Crystal	Symmetry	Method	Remark	Result
Ti2W3Mo5Re4	P4/mmm, No. 123	PBEsol	-	magnetic moment 0.00 μB per formula unit
FePtNi	I4mm	MS1	another spin order may be lower	magnetic moment per formula unit 4.05 μB
LiTa3S6	P6322, No. 182	r2SCAN	-	total spin moment 0.00 μB per formula unit
SrLa2MnO6	P21/c, No. 14	r2SCAN+U	-	net moment per formula unit 0.00 μB